compound  symmetry  system  functional  lowest zone-center optical phonon frequency (negative if imaginary) [cm⁻¹]  mean coefficient of linear thermal expansion at T = 300 K [×10⁻⁶ K⁻¹]  thermodynamic Grüneisen parameter γth at 300 K  heat capacity at constant pressure (300 K) [J/(mol K)]  third-law entropy at 298.15 K [J/(mol K)]
niobium phosphide (NbP)  No. 109  under 6 GPa  PET-OMAD-S (machine-learned potential)  178.0  6.357  1.636  43.00  43.12
L21 InCu2Y  -  -  PET-OMAD-S (machine-learned potential)  107.8  17.36  2.051  99.64  160.96
antifluorite Rb2Te  Fm-3m  -  PBEsol  71.89  28.01  1.312  76.62  166.92
PtTiSi  No. 216  -  PET-OMAD-S (machine-learned potential)  254.2  6.421  1.519  67.17  80.10